DFT results

Compound, Space group, System, Functional, Result
tetragonal ZnCdMg2S4, No. 121, "v_Cd center, under the most favorable growth conditions for the defect", r2SCAN with HSE06 band edges, E_form at the VBM (q = +4) 1.34 eV; E_form at the VBM (q = +3) 1.25 eV; E_form at the VBM (q = +2) 1.10 eV; E_form at the VBM (q = 0) 3.03 eV; E_form at the VBM (q = -1) 3.80 eV; E_form at the VBM (q = -2) 5.71 eV
Mg5Zn4, P63/mcm, -, DFT-r2SCAN, unscreened Drude plasma frequency ħω_p 6.81 eV; smallest eigenvalue of the unscreened plasma frequency tensor 6.68 eV; lowest plasmon frequency 11.58 eV; plasmonic figure of merit −ε′/ε″ at 633 nm 2.1; percentage of solar radiation absorbed by an opaque slab 12 %; visible light transmission (VLT) through a 10 nm film 18 %
tetragonal TaRh2Ge, No. 139, -, DFT-r2SCAN, principal EFG component V_zz at the Rh site 1.19 ×10²¹ V/m²; EFG asymmetry parameter η at the Rh site 0.00; principal EFG component V_zz at the Ta site -4.96 ×10²¹ V/m²; EFG asymmetry parameter η at the Ta site 0.00; Ta quadrupolar coupling constant C_Q (absolute value) 381 MHz; Ta NQR frequency ν_NQR (highest line) 81.5 MHz
trigonal AuBa6N, No. 162, -, r2SCAN+rVV10, average Ba Bader charge 0.61 e; average Au Bader charge -1.76 e; average N Bader charge -1.87 e